BaMn(CO3)F2 (space group P63/m); r2SCAN+U; K/G 2.02; longitudinal sound velocity 4.86 km/s; sound velocity v_T (shear mode) 2.65 km/s; mean sound velocity v_m 2.96 km/s; characteristic Debye temperature Θ 376 K; minimum lattice thermal conductivity κ_min 1.0 W/mK
MnO8PbS2 (space group P4_32_12); r2SCAN+U; K/G 2.42; longitudinal sound velocity 4.83 km/s; sound velocity v_T (shear mode) 2.49 km/s; mean sound velocity v_m 2.79 km/s; characteristic Debye temperature Θ 351 K; minimum lattice thermal conductivity κ_min 0.98 W/mK
VTe4O12 (space group P1); r2SCAN meta-GGA; K/G 1.41; longitudinal sound velocity 4.57 km/s; sound velocity v_T (shear mode) 2.76 km/s; mean sound velocity v_m 3.05 km/s; characteristic Debye temperature Θ 381 K; minimum lattice thermal conductivity κ_min 0.99 W/mK
terbium rhodium boride TbRh4B4 (space group P4_2/nmc); r2SCAN meta-GGA (remark: metallic, and in good metals electrons carry most of the heat); K/G 2.37; longitudinal sound velocity 6.26 km/s; sound velocity v_T (shear mode) 3.25 km/s; mean sound velocity v_m 3.64 km/s; characteristic Debye temperature Θ 478 K; minimum lattice thermal conductivity κ_min 1.4 W/mK